Computed values

lanthanum tantalum oxynitride (LaTaON2) [P2_1/c] was studied in r2SCAN, where its cell volume equals 529.6 Å³ and its number of formula units Z equals 8.
Within r2SCAN, Fe2OsRh [Fm-3m] is found to have a cell volume of 210.2 Å³ and a number of formula units Z of 4.
Within PET-OMat-S (machine-learned potential), AuNiO2 [P-4m2] is found to have a cell volume of 103.6 Å³ and a number of formula units Z of 2.
Within r2SCAN+D4, Te4Zr3 [P-3m1] is found to have a cell volume of 187.5 Å³, a number of atoms in the cell of 7 and a volume per atom of 26.79 Å³.